Calculated properties

Compound & Space group & Method & μ$_{0M}$ [T] & Spin polarization of the density of states at the Fermi level [%] \\
\hline
Ti$_{3}$Co$_{2}$Ni & P$\bar{3}$m1, no. 164 & r²SCAN & 0.059 & 21 \\